Computed values

V2AlC/AlP(110) | r2SCAN | specific interface energy γi 0.92 J/m²
TaCr2/GaN(000-1) | r2SCAN | specific interface energy γi 1.30 J/m²
MoPt2Si3 on Ge(001) | r2SCAN | specific interface energy γi 0.70 J/m²
TiN/ZnO(10-10) | r2SCAN | specific interface energy γi -0.11 J/m²
Pd2Si/BP(001) | r2SCAN | specific interface energy γi 1.06 J/m²
Au3Cu/Si(110) | r2SCAN | specific interface energy γi 0.49 J/m²
YCu2/α-Ga2O3(0001) | r2SCAN | specific interface energy γi -3.97 J/m²
W2B/ZnS(001) | r2SCAN | specific interface energy γi 2.04 J/m²
HfZn2/F-terminated diamond(001) | r2SCAN | specific interface energy γi -2.24 J/m²
Hf2Cu/In2AsP(001) | r2SCAN | specific interface energy γi -0.11 J/m²
Hf3Rh5/AlGaAs2(001) | r2SCAN | specific interface energy γi 0.90 J/m²
Ru2Si/InGaP2(110) | r2SCAN | specific interface energy γi 0.43 J/m²
YGa/AlSb(001) | r2SCAN | specific interface energy γi 0.11 J/m²
MoSi2 on ZnS(110) | r2SCAN | specific interface energy γi 1.88 J/m²
CaSi/Si(110), with H segregated at the interface | r2SCAN | specific interface energy γi 0.58 J/m²
La on CdS(000-1) | r2SCAN | specific interface energy γi -4.25 J/m²